Simulation summary

Q: What does DFT (PBEsol) give for CdZn4Se5 (space group R3m)?
A: The lowest zone-center optical phonon frequency (negative if imaginary) is 30.32 cm-1.

Task: estimate the DFT (PBEsol) result for CdZn3S3Te (space group P3m1) (ε_[1-100] = -0.75%, uniaxial).
Answer: lowest zone-center optical phonon frequency (negative if imaginary) 36.54 cm-1

Experimentally, unstrained C (diamond, Fd-3m) has an electronic permittivity of 5.5 (table mostly at 300 K) and a refractive index of 2.41 (at 600 nm).
Q: What does r2SCAN meta-GGA give for diamond (carbon) (under biaxial strain of +3% in the (110) plane)?
A: The lowest zone-center optical phonon frequency (negative if imaginary) is 1211 cm-1, the one-third of the trace of the high-frequency dielectric tensor is 5.909 and the mean long-wavelength refractive index is 2.431.

Q: What does r²SCAN+D3(BJ) give for Mg2Al2S3Te2 (space group P-3m1) (under biaxial strain of -2.4% in the (0001) plane)?
A: The lowest zone-center optical phonon frequency (negative if imaginary) is 31.76 cm-1.

Q: What does DFT (PBEsol) give for ZnMoN2 (space group P6_3/mmc) (under biaxial strain of -1.5% in the (10-10) plane)?
A: The lowest zone-center optical phonon frequency (negative if imaginary) is 77.04 cm-1.

Q: What does HSE06 hybrid DFT give for HgBe3Se4 (space group P-43m)?
A: The lowest zone-center optical phonon frequency (negative if imaginary) is 65.91 cm-1.

Task: estimate the r2SCAN meta-GGA result for BaTiPb2O6 (space group P4mm).
Answer: lowest zone-center optical phonon frequency (negative if imaginary) -77.01 cm-1

Q: What does DFT-LDA give for Cd2Zn2SSe3 (space group P3m1)?
A: The lowest zone-center optical phonon frequency (negative if imaginary) is 29.54 cm-1.

Task: estimate the r2SCAN meta-GGA result for Rb2AgIrCl6 (space group I4/m).
Answer: lowest zone-center optical phonon frequency (negative if imaginary) 42.58 cm-1

Task: estimate the DFT (PBEsol) result for Ti2V2C3 (space group I4/mmm).
Answer: lowest zone-center optical phonon frequency (negative if imaginary) 224.1 cm-1, phonon contribution to the basal-plane electrical resistivity at 300 K 30.91 micro-ohm cm, phonon resistivity ρph parallel to c at T = 300 K 46.07 micro-ohm cm, electron-phonon mass enhancement parameter λ 0.635 and electronic MFP λe (T = 300 K) 2.869 nm

Task: estimate the r2SCAN meta-GGA result for Pb2Cd2S3Te (space group Cm) (ε_[010] = -0.8%, uniaxial) (remark: doubtful: this method may have relaxed the cell to another structure than the given one).
Answer: lowest zone-center optical phonon frequency (negative if imaginary) 15.29 cm-1

Q: What does r2SCAN meta-GGA give for Cs3SO4H (space group P-43m) (cell parameters taken from Cs3SO4F)?
A: The lowest zone-center optical phonon frequency (negative if imaginary) is -37.74 cm-1.

Task: estimate the DFT (PBEsol) result for RbLi2Sb (space group R3m).
Answer: lowest zone-center optical phonon frequency (negative if imaginary) 41.11 cm-1, mean phonon thermal conductivity κph at a temperature of 300 K 1.640 W/m·K, κL (⊥ c, 300 K) 1.915 W/m·K, c-axis component of the lattice thermal conductivity tensor at 300 K 1.090 W/m·K and Tr(κL)/3 at 300 K with zero isotopic mass variance 1.656 W/m·K

Task: estimate the PET-OMAD-S+D3(BJ) (machine-learned potential) result for rhombohedral bismuth triselenide (space group R-3m) (ε_[0001] = -3%, uniaxial).
Answer: lowest zone-center optical phonon frequency (negative if imaginary) 44.42 cm-1

When BeO (P63mc) is measured, the electronic permittivity is 2.93 (infrared Lorentz oscillator parameter), the refractive index is 1.72 (hexagonal, at 589 nm) and the size of the birefringence is 0.015 (bromellite, at 589 nm).
Task: estimate the DFT (PBEsol) result for alpha-beryllia.
Answer: lowest zone-center optical phonon frequency (negative if imaginary) 323.7 cm-1, one-third of the trace of the high-frequency dielectric tensor 3.124, mean long-wavelength refractive index 1.767 and ne − no 0.019

Task: estimate the DFT (PBEsol) result for TaZrMn4 (space group F-43m).
Answer: lowest zone-center optical phonon frequency (negative if imaginary) 130.2 cm-1

Task: estimate the HSE06 hybrid DFT result for CaZn3SeTeS2 (space group Pmm2).
Answer: lowest zone-center optical phonon frequency (negative if imaginary) 48.34 cm-1

Task: estimate the r2SCAN meta-GGA result for RbK2H2F (space group I4/mmm) (under biaxial strain of +1.5% in the (001) plane).
Answer: lowest zone-center optical phonon frequency (negative if imaginary) 59.32 cm-1, one-third of the trace of the high-frequency dielectric tensor 2.376, mean long-wavelength refractive index 1.542 and ne − no 0.001

Q: What does MACE-MPA-0 (machine-learned potential) give for Co2NiSi3P6 (space group C2) (at 4 GPa)?
A: The lowest zone-center optical phonon frequency (negative if imaginary) is -29.98 cm-1.

Task: estimate the r2SCAN meta-GGA result for indium(III) antimonide-IV (space group Cmcm).
Answer: lowest zone-center optical phonon frequency (negative if imaginary) 16.99 cm-1

Task: estimate the r2SCAN meta-GGA result for TaPd (space group P4/nmm) (ε_[100] = +1.6%, uniaxial).
Answer: lowest zone-center optical phonon frequency (negative if imaginary) 130.9 cm-1

Q: What does DFT (PBEsol) give for NbPtAl (space group F-43m)?
A: The lowest zone-center optical phonon frequency (negative if imaginary) is 214.2 cm-1, the mean phonon thermal conductivity κph at a temperature of 300 K is 36.17 W/m·K and the Tr(κL)/3 at 300 K with zero isotopic mass variance is 36.39 W/m·K.

Task: estimate the r2SCAN meta-GGA result for Rb2YBiTe4 (space group P2/m).
Answer: lowest zone-center optical phonon frequency (negative if imaginary) 37.70 cm-1, one-third of the trace of the high-frequency dielectric tensor 7.392 and mean long-wavelength refractive index 2.719

Q: What does optPBE-vdW give for vulcanite CuTe (space group Pmmn)?
A: The lowest zone-center optical phonon frequency (negative if imaginary) is 63.20 cm-1.